DFT results

Ba3La4O9 in R3 by r2SCAN meta-GGA → mean Bader effective charge Q_B of Ba 1.53 e, mean Bader effective charge Q_B of La 2.05 e, mean Bader effective charge Q_B of O -1.42 e
zinc-blende ZnTe(110)/cubic ZnS(110) heterointerface by r2SCAN+rVV10 with HSE06 band edges → valence band step from the substrate to the film 1.36 eV, conduction band step from the substrate to the film -0.0124 eV
zinc-blende InAs in F-43m by HSEsol → ΔH_f -0.34 eV/atom [lab value: formation enthalpy = -58.6 kJ/mol, or -0.304 eV/atom (298 K)]
GaB4As3Sb2 in R3m by PET-OMat-S (machine-learned potential) (remark: without LO-TO splitting) → highest phonon wavenumber at q = 0 (without LO–TO splitting) 671 cm-1
Ag3Zn4Ga in P4/mmm by r2SCAN meta-GGA → real part of the dielectric function at 633 nm -33, ε″(633 nm) 18
K2Ag2CaCl6 in C2/m by r2SCAN+rVV10 → K 3p electron count per atom (filled states) 6.0, centroid of the occupied K 3p PDOS (E_VBM = 0) -12.16 eV, Ag 4d electron count per atom (filled states) 9.9, centroid of the occupied Ag 4d PDOS (E_VBM = 0) -1.94 eV, Cl 3p electron count per atom (filled states) 5.7, centroid of the occupied Cl 3p PDOS (E_VBM = 0) -2.09 eV
Ca2Cu2Si3 in Cmcm by r2SCAN meta-GGA → N_3d(E_F) of Ca in states/(eV·Ca atom) 0.27, N_3d(E_F) of Cu in states/(eV·Cu atom) 0.13, N_3p(E_F) of Si in states/(eV·Si atom) 0.33
Ba4SrO4 in I4mm by r2SCAN meta-GGA → G-modulus 28 GPa, elastic modulus (E) 67 GPa
Ba6Ag2O in P2_1/c by r2SCAN meta-GGA → average volume per atom 40.4 Å³/atom
TiBe3 in R-3m by r2SCAN meta-GGA → unscreened Drude plasma frequency ħω_p 3.57 eV, minimum Drude plasma frequency over polarization directions 3.48 eV, lowest plasmon energy 18.76 eV, solar absorptivity of the opaque material 44 %, daylight transmittance of a 10 nm film 25 %, width of the hyperbolic region 0.00 eV
L12 VIr3, pressure: 9 GPa by DFT-LDA (remark: doubtful: differences from other cells or methods may come from unequal k-meshes, smearings or other settings) → lowest optical-branch frequency at the BZ center (negative for an imaginary mode) 130.7 cm-1
Cs2TlIF2 in P4/mmm by r2SCAN+rVV10 → electron effective mass 0.38 m₀